DFT results

Within linear response in PBEsol, rock salt yttrium monosulphide (Fm-3m, #225) is found to have a λ of 0.58.
Within linear response in r2SCAN, RhGe (rhodium monogermanide) (Pnma, #62) (spin-orbit: if heavy) is found to have a λ of 0.63.
Within linear response in r2SCAN, MgNbB4 (Immm, #71) (spin-orbit: if heavy) is found to have a λ of 0.31.
Within linear response in r2SCAN, La3RuAg (Pnma) is found to have a λ of 0.791.
Within linear response in r2SCAN, Sc3PdGa3 (C2/m, #12) is found to have a λ of 0.34.
Within linear response in r2SCAN, HfTaCN (P4/mmm, #123) is found to have a λ of 0.97.